DFT results

r2SCAN predicts that CrNiK$_{2}$Se$_{4}$ in Fddd, no. 70 has an average Cr spin magnetic moment within the atomic sphere of 1.75 μ_B.